Calculated properties

compound & symmetry & method & result \\
\hline
Pb₂SeTe & Imma, No. 74 & DFT-LDA & unit cell volume 974.6 Å³; number of formula units Z 8 \\
HfAl₂Si & Cmcm, No. 63 & AM05 & unit-cell volume 259.2 Å³; number of formula units Z 4 \\
CaTb₂Al₂GeTe₈ & P2₁/m, No. 11 & r2SCAN+rVV10 & volume of the unit cell 947.0 Å³; number of atoms in the cell 28 \\
AgTiAl₂ & P6̄m2, No. 187 & DFT-LDA & unit-cell volume (4 atoms) 62.40 Å³ \\
cesium cobalt trichloride & P6₃/mmc, No. 194 & r2SCAN meta-GGA & volume of the conventional unit cell 272.7 Å³; number of atoms in the cell 10 \\
γ′-gallium selenide & - & r2SCAN+D3(BJ) & cell volume (hexagonal axes) 294.8 Å³; number of formula units Z 6 \\
TaNi3AlGa & Pmma & DFT (PBEsol) & unit cell volume (Z = 2) 149.3 Å³ \\
cesium hexafluorosilicate & Fm3̄m, No. 225 & DFT (PBEsol) & cell volume V (Z = 4) 689.7 Å³ \\